## K$_2$SiH$_6$ in P-3m1, (11-20) surface plane, 7.9 Å film
DFT (PBEsol) results
surface ionization energy: 3.70 eV